{"compound": "TaSe4At", "space_group": "P-1", "method": "r2SCAN+rVV10", "energy above the convex hull [meV atom⁻¹]": 34, "DOS at E_F [per eV per atom]": 0.24, "bare linear specific-heat coefficient γ_b [mJ/(mol K²)]": 3.42, "mass density [g/cm3]": 6.82, "spin-orbit-corrected formation energy per atom [eV/atom]": -0.486}
{"compound": "orthorhombic Nb14MoRu", "space_group": "No. 65", "method": "DFT (r2SCAN)", "energy above the convex hull [meV atom⁻¹]": 5, "cohesive energy (E_coh) [eV/atom]": 6.46, "DOS at E_F [per eV per atom]": 1.02, "bare linear specific-heat coefficient γ_b [mJ/(mol K²)]": 38.6, "mass density [g/cm3]": 8.87}
{"compound": "rhombohedral Ti2InS", "space_group": "No. 160", "method": "DFT (r2SCAN)", "energy above the convex hull [meV atom⁻¹]": 80, "cohesive energy (E_coh) [eV/atom]": 4.56, "DOS at E_F [per eV per atom]": 0.81, "bare linear specific-heat coefficient γ_b [mJ/(mol K²)]": 7.64, "mass density [g/cm3]": 5.70}
{"compound": "orthorhombic LaZn2Sb2", "space_group": "No. 63", "method": "DFT (r2SCAN)", "energy above the convex hull [meV atom⁻¹]": 118, "cohesive energy (E_coh) [eV/atom]": 2.94, "DOS at E_F [per eV per atom]": 0.36, "bare linear specific-heat coefficient γ_b [mJ/(mol K²)]": 4.30, "mass density [g/cm3]": 6.99, "spin-orbit-corrected formation energy per atom [eV/atom]": -0.553}